Simulation summary

CuGa₃As₂Te₂ in P4̄m2, at a temperature of 600 K by r²SCAN+rVV10 -> κph 6.0 W/m·K, kL (no isotope scattering) 6.1 W/m·K, κph with boundary scattering for 100 nm grains 3.6 W/m·K, phonon thermal diffusivity Dph 3.6 mm²/s, heat capacity at constant volume (Cv) 1.66 MJ/(m³ K), heat-capacity-weighted anharmonic linewidth (% of frequency) 1.8
Gd₃BiO₇ in Cmcm, at a temperature of 300 K by r2SCAN -> a-axis lattice thermal conductivity 2.0 W/m·K, phonon thermal conductivity along b 1.9 W/m·K, κ_lat (c axis) 2.7 W/m·K
Cu₂MgSiS₄ in Pmn2₁, at a temperature of 300 K by r2SCAN -> κph 4.7 W/m·K, kL (no isotope scattering) 4.8 W/m·K, κph with boundary scattering for 100 nm grains 2.2 W/m·K, phonon thermal diffusivity Dph 2.5 mm²/s, heat capacity at constant volume (Cv) 1.93 MJ/(m³ K), heat-capacity-weighted anharmonic linewidth (% of frequency) 2.7
half-Heusler LiAlSi, at a temperature of 600 K by r2SCAN -> κph 9.3 W/m·K, kL (no isotope scattering) 9.4 W/m·K, κph with boundary scattering for 100 nm grains 6.8 W/m·K, phonon thermal diffusivity Dph 4.1 mm²/s, heat capacity at constant volume (Cv) 2.29 MJ/(m³ K), heat-capacity-weighted anharmonic linewidth (% of frequency) 1.8
NaVF4 in P21/c, at 300 K by r²SCAN+U -> a-axis lattice thermal conductivity 1.5 W/m·K, phonon thermal conductivity along b 2.0 W/m·K, κ_lat (c axis) 2.3 W/m·K
mu-Nb₆Co₇, at a temperature of 300 K by r2SCAN (remark: metallic, and in good metals electrons carry most of the heat; the lattice part leaves out scattering by electrons, so may be too high) -> a-axis lattice thermal conductivity 12 W/m·K, phonon thermal conductivity along b 12 W/m·K, κ_lat (c axis) 9.2 W/m·K
Nd3BeCrS7 in P63, at 300 K by r2SCAN -> κph 2.6 W/m·K, kL (no isotope scattering) 2.6 W/m·K, κph with boundary scattering for 100 nm grains 1.7 W/m·K, phonon thermal diffusivity Dph 1.5 mm²/s, heat capacity at constant volume (Cv) 1.72 MJ/(m³ K), heat-capacity-weighted anharmonic linewidth (% of frequency) 1.5
CrVO₃ in R3̄, at a temperature of 600 K by r²SCAN+U -> κph 14 W/m·K, kL (no isotope scattering) 14 W/m·K, κph with boundary scattering for 100 nm grains 10 W/m·K, phonon thermal diffusivity Dph 3.8 mm²/s, heat capacity at constant volume (Cv) 3.83 MJ/(m³ K), heat-capacity-weighted anharmonic linewidth (% of frequency) 1.5
La₃MnAlSe₇ in P6₃, at a temperature of 300 K by r²SCAN+rVV10 -> a-axis lattice thermal conductivity 1.0 W/m·K, phonon thermal conductivity along b 1.0 W/m·K, κ_lat (c axis) 1.6 W/m·K
strontium dialuminate (SrAl₄O₇) in C2/c, at a temperature of 600 K by r2SCAN -> a-axis lattice thermal conductivity 3.9 W/m·K, phonon thermal conductivity along b 3.8 W/m·K, κ_lat (c axis) 5.8 W/m·K
BaRh(PO₄)₂ in C2/m, at a temperature of 600 K by r2SCAN -> a-axis lattice thermal conductivity 1.3 W/m·K, phonon thermal conductivity along b 1.8 W/m·K, κ_lat (c axis) 0.77 W/m·K
Sr₃Al₃Ge₂SbO₁₄ in P321, at a temperature of 600 K by r2SCAN -> κph 1.5 W/m·K, kL (no isotope scattering) 1.5 W/m·K, κph with boundary scattering for 100 nm grains 1.5 W/m·K, phonon thermal diffusivity Dph 0.54 mm²/s, heat capacity at constant volume (Cv) 2.86 MJ/(m³ K), heat-capacity-weighted anharmonic linewidth (% of frequency) 4.9
farringtonite-type MgCo₂(PO₄)₂, at a temperature of 600 K by r²SCAN+U -> κph 2.4 W/m·K, kL (no isotope scattering) 2.4 W/m·K, κph with boundary scattering for 100 nm grains 2.1 W/m·K, phonon thermal diffusivity Dph 0.82 mm²/s, heat capacity at constant volume (Cv) 2.93 MJ/(m³ K), heat-capacity-weighted anharmonic linewidth (% of frequency) 4.1
europium(II) bromide (EuBr₂) in P4/n, at a temperature of 300 K by r²SCAN+rVV10 -> κph 0.55 W/m·K, kL (no isotope scattering) 0.55 W/m·K, κph with boundary scattering for 100 nm grains 0.50 W/m·K, phonon thermal diffusivity Dph 0.41 mm²/s, heat capacity at constant volume (Cv) 1.33 MJ/(m³ K), heat-capacity-weighted anharmonic linewidth (% of frequency) 4.7
La2ZnNiO6 in R-3, at 300 K by r²SCAN+U -> κph 2.4 W/m·K, kL (no isotope scattering) 2.4 W/m·K, κph with boundary scattering for 100 nm grains 2.1 W/m·K, phonon thermal diffusivity Dph 0.81 mm²/s, heat capacity at constant volume (Cv) 2.90 MJ/(m³ K), heat-capacity-weighted anharmonic linewidth (% of frequency) 3.4
Cs₂Pt₃Se₄ in Fmmm, at a temperature of 300 K by r²SCAN+rVV10 -> a-axis lattice thermal conductivity 2.9 W/m·K, phonon thermal conductivity along b 2.6 W/m·K, κ_lat (c axis) 0.48 W/m·K
BaYCuS₃ in Cmcm, at a temperature of 600 K by r2SCAN -> a-axis lattice thermal conductivity 1.6 W/m·K, phonon thermal conductivity along b 0.86 W/m·K, κ_lat (c axis) 1.1 W/m·K
InAlN₂ in Pna2₁, at a temperature of 300 K by r2SCAN -> κph 52 W/m·K, kL (no isotope scattering) 52 W/m·K, κph with boundary scattering for 100 nm grains 12 W/m·K, phonon thermal diffusivity Dph 23 mm²/s, heat capacity at constant volume (Cv) 2.25 MJ/(m³ K), heat-capacity-weighted anharmonic linewidth (% of frequency) 0.41
FeTi₄(PO₄)₆ in P1̄, at a temperature of 600 K by r²SCAN+U -> a-axis lattice thermal conductivity 1.6 W/m·K, phonon thermal conductivity along b 1.6 W/m·K, κ_lat (c axis) 1.5 W/m·K
Ag₂MgSiS₄ in I4̄2m, at a temperature of 300 K by r2SCAN -> κph 1.2 W/m·K, kL (no isotope scattering) 1.2 W/m·K, κph with boundary scattering for 100 nm grains 0.99 W/m·K, phonon thermal diffusivity Dph 0.70 mm²/s, heat capacity at constant volume (Cv) 1.69 MJ/(m³ K), heat-capacity-weighted anharmonic linewidth (% of frequency) 5.2
ZnInGaTeSe3 in P1, at 300 K by r²SCAN+rVV10 -> κph 5.5 W/m·K, kL (no isotope scattering) 5.6 W/m·K, κph with boundary scattering for 100 nm grains 2.8 W/m·K, phonon thermal diffusivity Dph 3.8 mm²/s, heat capacity at constant volume (Cv) 1.46 MJ/(m³ K), heat-capacity-weighted anharmonic linewidth (% of frequency) 0.96
BiSbTe₃ in P2/m, at a temperature of 300 K by r²SCAN+rVV10 -> a-axis lattice thermal conductivity 1.9 W/m·K, phonon thermal conductivity along b 1.8 W/m·K, κ_lat (c axis) 0.59 W/m·K [measured: BiSbTe3 (R-3m): thermal conductivity = 0.6 W/(m K) (single crystal, in the basal plane, 298 K, lattice part, p-type), thermal conductivity = 1 W/(m K) (lattice part, p-type)]